Computed values

Formula	Symmetry	Method	Refractive index extrapolated to infinite wavelength	ε_inf	Real refractive index (589 nm)	Long-wavelength birefringence	Δn(589 nm)	Abbe value
C2H3KN4O4	No. 14	r²SCAN+rVV10 shifted to the HSE06 gap	1.82	3.31	1.91	0.165	0.229	10